Computed values

In₄As₃Te (I-42m) by r2SCAN+rVV10 -> density 5.43 g/cm3, energy relative to the most stable decomposition products 109 meV atom⁻¹, cohesive energy 3.06 eV atom⁻¹, density of states at the Fermi energy 0.30 per eV per atom
amorphous Sb35Ge28Te37 by r2SCAN+rVV10 (remark: a learned potential made the glass) -> density 5.830 g/cm3, E 30.630 GPa, average number of nearest neighbors per atom 3.020, mean bond length 2.781 Å, per-atom formation energy 0.077 eV atom⁻¹
HoCoNi2B2 (Cmmm) by DFT-LDA -> density 9.73 g/cm3, energy relative to the most stable decomposition products 16 meV atom⁻¹, density of states at the Fermi energy 0.34 per eV per atom
MgSb₅ (P-3m1) by r2SCAN+rVV10 -> density 5.98 g/cm3, energy relative to the most stable decomposition products 25 meV atom⁻¹, cohesive energy 2.74 eV atom⁻¹, density of states at the Fermi energy 0.10 per eV per atom
Hf₃Ga₂Sb (Pbcm) by r²SCAN -> density 11.58 g/cm3, energy relative to the most stable decomposition products -8 meV atom⁻¹, cohesive energy 5.21 eV atom⁻¹, density of states at the Fermi energy 0.46 per eV per atom
Ca₂CuO₃ (Immm) by r2SCAN+U+rVV10 -> density 4.32 g/cm3 [observed: density 4.28 g/cm³ (single crystal, directly measured density)]
Fe₀.₅₅Co₀.₂₂B₀.₁₃Mo₀.₁ metallic glass by r²SCAN (remark: a learned potential made the glass) -> density 8.04 g/cm3
IrPt₂B₂ (C2/m) by r²SCAN -> density 16.5 g/cm3
Sr₂YS₃ (I4/mmm) by r2SCAN+rVV10 -> density 4.05 g/cm3, energy relative to the most stable decomposition products 63 meV atom⁻¹, cohesive energy 5.28 eV atom⁻¹, density of states at the Fermi energy 0.26 per eV per atom
SrZnGa₂S₅ (R-3c) by r²SCAN -> density 3.67 g/cm3, energy relative to the most stable decomposition products 296 meV atom⁻¹, cohesive energy 3.63 eV atom⁻¹
AlVW₂O₈ (P2/c) by r2SCAN+U -> density 7.63 g/cm3, energy relative to the most stable decomposition products 38 meV atom⁻¹
Ag3Pt3NiSn (Amm2) by r²SCAN -> density 14.06 g/cm3, mean nearest-neighbour (NN) spacing 2.734 Å, cell parameter a 3.846 Å, b 7.985 Å, unit-cell parameter c 8.357 Å, average Ag-site bond length (12 nearest neighbors) 2.843 Å
Ta2GaAl (P63/mmc), no spin by r²SCAN -> density 10.64 g/cm3, cohesive energy 5.22 eV atom⁻¹, density of states at the Fermi energy 0.464 per eV per atom
Sb₄Se₃S₃ (P2₁/m) by r2SCAN+rVV10 -> density 5.16 g/cm3, energy relative to the most stable decomposition products 1 meV atom⁻¹, cohesive energy 3.15 eV atom⁻¹
MnFe14Co (Cmmm) by r²SCAN -> density 7.83 g/cm3, energy relative to the most stable decomposition products 41 meV atom⁻¹, cohesive energy 4.58 eV atom⁻¹, density of states at the Fermi energy 0.60 per eV per atom
zinc-blende GeSi by r2SCAN+rVV10 -> density 3.95 g/cm3, cohesive energy 4.43 eV atom⁻¹
a-Zr₀.₃₅La₀.₁₃Te₀.₅₂O₁.₉₄ by r2SCAN+rVV10 (remark: a learned potential made the glass) -> density 5.469 g/cm3, E 60.938 GPa, mean cation coordination number 5.234, mean bond length 2.126 Å, per-atom formation energy -2.328 eV atom⁻¹
Ba₂HfTiO₆ (Fm-3m) by r2SCAN+U -> density 7.28 g/cm3, energy relative to the most stable decomposition products 1 meV atom⁻¹
AsP (Pnma) by r2SCAN+D4 -> density 4.06 g/cm3, energy relative to the most stable decomposition products 41 meV atom⁻¹
CsLuCdTe3 (Cmcm) by r2SCAN+rVV10 -> density 6.16 g/cm3, energy relative to the most stable decomposition products -13 meV atom⁻¹, cohesive energy 3.61 eV atom⁻¹ [observed: density 6.106 g/cm³ (orthorhombic, calculated from X-ray cell)]
Sc₃MgN (Pm) by r²SCAN -> density 3.01 g/cm3
InRhTiO5 (P21/c) by r²SCAN -> density 6.39 g/cm3, energy relative to the most stable decomposition products 83 meV atom⁻¹, cohesive energy 5.36 eV atom⁻¹
Mo₄B (Pmmn) by r²SCAN -> density 9.71 g/cm3, energy relative to the most stable decomposition products 8 meV atom⁻¹, cohesive energy 5.94 eV atom⁻¹, density of states at the Fermi energy 0.49 per eV per atom
SnZrPtSTe4Se (Cm) by GGA-PBEsol -> density 7.301 g/cm3, mean nearest-neighbour (NN) spacing 2.647 Å, cell parameter a 19.56 Å, b 3.896 Å, unit-cell parameter c 6.129 Å, β angle of the conventional unit cell 91.70 °